formula  symmetry  theory  width of the hyperbolic region [eV]  interband ε_2 averaged over 800–2500 nm
Ti2PdZn  I4/mmm  r²SCAN  0.00  33
orthorhombic Mo₄NbTi  Cmmm  r²SCAN  0.00  44
tetragonal Ge₄NiPt₃Y₂  P4̄m2  r²SCAN  0.00  27
BaMgAu4In2  R-3m  r²SCAN  0.00  32
orthorhombic Pd₃Sn₂  Ibam  r²SCAN  0.00  47
orthorhombic AlCu₅La₆  Cmmm  r²SCAN  0.00  35
hexagonal MgZn₆Zr₂  P6/mmm  r²SCAN  0.00  37
orthorhombic AuLa₂Mg₄Rh  Amm2  r²SCAN  0.00  35
La4Zn2Ga  R-3m  r²SCAN  0.00  39
orthorhombic MgY₂Zn₂  Cmmm  r²SCAN  0.00  27
tetragonal InMg₂Sn  P4/mmm  r²SCAN  0.00  24
orthorhombic AlLa₃Ni₃  Cmcm  r²SCAN  0.00  50